Calculated properties

FeCoB$_{2}$ (space group Pmc2$_{1}$); r2SCAN meta-GGA (remark: the magnetic order is undecided); magnetic moment per formula unit 0.00 μB
Na$_{2}$LiP (space group P6$_{3}$/mmc); r2SCAN+rVV10; total spin moment per formula unit 0.00 μB
FeV(P$_{2}$O$_{7}$)$_{2}$ (space group P1); r2SCAN+U; total spin moment 0.00 μB per formula unit
Zr$_{5}$P$_{10}$O$_{28}$F$_{14}$ (space group C2/m); r2SCAN+rVV10; magnetic moment 0.00 μB per formula unit
TbNi4Si (space group No. 65); r2SCAN meta-GGA (remark: 4f moments left out); net moment per formula unit 0.00 μB
CaI2·H2O (space group Imm2); r2SCAN meta-GGA; magnetic moment 0.00 μB per formula unit
Ag$_{2}$CuBr$_{6}$ (space group P2$_{1}$/c); r2SCAN+U+rVV10; total spin moment 0.00 μB/formula unit
ScTa3S6 (space group P6322); HSE06 hybrid DFT; net moment per formula unit 0.00 μB
Ba$_{2}$BiSbO$_{6}$ (space group R$\bar{3}$); r2SCAN+rVV10; magnetic moment 0.00 μB per formula unit
YCoHfN$_{3}$ (space group C2/m); r2SCAN meta-GGA (remark: the magnetic order is undecided); total spin moment per formula unit 1.01 μB
L12 MnNi3 (space group Pm-3m); DFT-LDA; total magnetic moment 4.28 μB per formula unit
GaHfSbO$_{6}$ (space group P$\bar{3}$1c); r2SCAN+rVV10; net moment per formula unit 0.00 μB
Na2SrMg(PO4)2 (space group P21/c); r2SCAN meta-GGA; total spin moment per formula unit 0.00 μB
calcite-type aluminium orthoborate; PBE0; magnetic moment per formula unit 0.00 μB
BaAg6O8 (space group Fm-3m); r2SCAN meta-GGA; net moment m per formula unit 0.00 Bohr magnetons
MgMnS$_{2}$ (space group C2/m); DFT-LDA; net moment per formula unit 0.00 μB
Fe6IrAl (space group R-3m); r2SCAN meta-GGA (remark: another spin order may be lower); total magnetic moment 17.06 μB/formula unit
BaGd$_{2}$NiO$_{5}$ (space group Immm); r2SCAN+U; total magnetic moment per formula unit 0.00 μB
La$_{4}$Al$_{2}$O$_{9}$ (space group P2$_{1}$/c); HSE06 hybrid DFT; net moment per formula unit 0.00 μB
B20 iron monosilicide; DFT (PBE); total spin moment 0.00 μB/formula unit
ScTi15S32 (space group R-3m); r2SCANh; net moment 0.00 μB/formula unit
Fe$_{6}$GaSn (space group P$\bar{6}$m2); N12 (remark: another spin order may be lower); magnetic moment per formula unit 12.51 μB
KInSe2 (space group I4/mcm); r2SCAN+rVV10; net moment 0.00 μB/formula unit
FePbF$_{6}$ (space group Fm$\bar{3}$m); LDA+U (remark: another spin order may be lower); total magnetic moment per formula unit 4.25 μB
Ti$_{6}$TaPd$_{9}$ (space group P4mm); r2SCAN meta-GGA; net moment 0.00 μB/formula unit
trifluoramine (NF$_{3}$) (space group P$\bar{1}$); r2SCAN+rVV10; net magnetic moment 0.00 μB per formula unit
PdCl3 (space group P21/c); r2SCAN+rVV10; net moment 0.00 μB/formula unit
Ce3MnC3 (space group No. 63); r2SCAN meta-GGA; total magnetic moment 0.00 μB/formula unit
TiMnPtZn (space group I$\bar{4}$m2); PBEsol+SOC; magnetic moment 0.00 μB per formula unit
sodium beryllate (Na$_{2}$BeO$_{2}$) (space group P2$_{1}$/c); r2SCAN meta-GGA; total spin moment 0.00 μB per formula unit
Cs$_{2}$Ni$_{3}$CrF$_{12}$ (space group R$\bar{3}$m); PBE+U (remark: another spin order may be lower); net moment per formula unit 7.99 μB
HfNb2Fe6Sn3 (space group Immm); r2SCAN meta-GGA; total spin moment 0.00 μB/formula unit